With r2SCAN, we obtain for YIr6Ge3Si [P-6m2] a λ at the reflectance dip of 460 nm and a reflectivity at the dip of 45 %.